Calculated properties

tetragonal radium americium oxide Ra4AmO5 (I4); DFT-r2SCAN; conventional cell volume (Z = 2): 444.6 Å³
NaRbTe (P-62m); MACE-MPA-0 (machine-learned potential); unit cell volume (9 atoms): 365.6 Å³; volume per atom: 40.62 Å³
monoclinic lanthanum rhodium silicide La2Rh2Si (C2/c); DFT-r2SCAN; volume of the unit cell: 430.6 Å³; number of formula units Z: 4; volume per atom: 21.53 Å³
hexagonal hafnium niobium gallium carbide HfNbGaC (P-6m2); DFT-PBEsol; unit cell volume (8 atoms): 119.2 Å³; volume per atom: 14.91 Å³
tetragonal CaHfZrIr2 intermetallic (I-4m2); DFT-r2SCAN; volume of the conventional unit cell: 221.8 Å³; number of atoms in the cell: 10
rhombohedral Mn2Ni4InGa intermetallic (R-3m); DFT-PBEsol; unit cell volume (hexagonal axes): 298.7 Å³; number of formula units Z: 3
trigonal mercury tantalum selenide Hg2Ta3Se6 (P3m1); r2SCAN+rVV10; conventional cell volume (Z = 1): 259.7 Å³; volume per atom: 23.61 Å³
SrSnS2 (Pm); PET-OMat-S (machine-learned potential); cell volume V: 109.0 Å³; number of atoms in the cell: 4
GaSe (C2/m); HSE06+D3(BJ); volume of the conventional unit cell (24 atoms): 565.6 Å³
Ti6RhGe2 (P-62m); DFT-r2SCAN; volume of the conventional unit cell (Z = 1): 146.2 Å³
α-beryllium sulphate; rVV10; volume of the conventional unit cell (Z = 2): 139.7 Å³
rhombohedral CoNi3 intermetallic (R-3m); DFT-PBEsol; volume of the unit cell (hexagonal axes): 124.5 Å³; number of atoms in the cell: 12